Compound, Space group, Case, Theory, Remark, Result
Al₄CO₄, "Cmc2₁, No. 36", (010) surface, r2SCAN+rVV10, -, surface ionization energy 5.50 eV
LiB(OH)₄, "Pbca, No. 61", -, r²SCAN, -, B quadrupolar coupling constant C_Q (absolute value) 0.221 MHz; position of the highest-frequency peak in the boron NQR spectrum 0.117 MHz
PbBAsO₅, "P3₁, No. 144", 300 K, r²SCAN, -, isotopically pure lattice thermal conductivity 1.2 W m-1 K-1; phonon thermal conductivity for a grain size of 100 nm 1.1 W m-1 K-1; C_V/V 2.18 MJ/(m³ K)
In₂GaSbAs₂, "I4̄m2, No. 119", -, r²SCAN, -, lowest ω_opt(Γ) (< 0 if imaginary) 42.95 1/cm; direction-averaged lattice contribution to the thermal conductivity at room temperature 10.00 W m-1 K-1; phonon thermal conductivity perpendicular to the c-axis at room temperature 11.03 W m-1 K-1; lattice thermal conductivity κ_L along c at room temperature 7.938 W m-1 K-1; orientation-averaged phonon thermal conductivity at room temperature for isotopically pure material 10.05 W m-1 K-1
LiPd₃Al, "Cmcm, No. 63", -, r²SCAN, -, ρλ along the worst axis 13.0 ×10⁻¹⁶ Ω m²
amorphous As16S84, -, -, r2SCAN+rVV10, a learned potential made the glass; this method failed its lab check; its conductivities tend to be low, k_AF (T = 600 K) 0.164 W m-1 K-1
Mg2Zr2Zn15, R-3m, -, r²SCAN, -, λ_dip (reflectance) 610 nm; reflectance at the dip 56 %
Ti2Ni2GeSi, R3m, -, WC, -, ΔH_f -0.76 eV per atom
amorphous B55Ge23P22 oxide, -, -, r2SCAN with HSE06's shift, a learned potential made the glass, calculated Tauc gap 5.936 eV; n (λ = 633 nm) 1.531
Ti₃W(PO₄)₆, "R3, No. 146", "substitutional F impurity at the O site, on the 9b lattice site at 0.02, 0.82, 0.05", r2SCAN with HSE06 band edges, further charges may be stable, no. of unpaired electrons for defect charge +1 0.00; no. of unpaired electrons for defect charge 0 1
C₁₃H₁₁ClO₄, "P1̄, No. 2", -, r2SCAN+rVV10, -, V_zz(Cl) 34.4 ×10²¹ V/m²; EFG asymmetry (Cl) 0.08; Cl quadrupolar coupling constant C_Q (absolute value) 67.9 MHz; position of the highest-frequency peak in the chlorine NQR spectrum 34.0 MHz
TlPb₂Cl₅, "P2₁/c, No. 14", -, r2SCAN+rVV10, -, average QTAIM charge of Tl 0.77 e; average QTAIM charge of Pb 1.35 e; average QTAIM charge of Cl -0.69 e
Ti4InGaN2, P-6m2, "(10-10) surface, ending in Ga (out of Ti2Ga) over 2 Ti (out of Ti2In) and 2 N", r²SCAN, -, WF 3.87 eV
Rb₂YPuS₄, "P2/m, No. 10", -, r2SCAN+rVV10, -, calculated VBM–CBM gap 0.69 eV
TiCrGe, "I4/mmm, No. 139", -, r²SCAN, -, hyperbolic bandwidth 0.00 eV; average interband dielectric loss factor ε″ over the 800–2500 nm band 34
AgMn₄S₈, "F4̄3m, No. 216", -, r²SCAN, -, unscreened Drude plasma frequency ħω_p 2.05 eV; lowest volume plasmon energy E_p 20.21 eV; total solar absorptance of an opaque surface 61 %; visible light transmittance of a 10 nm film 42 %; average interband dielectric loss factor ε″ over the 800–2500 nm band 11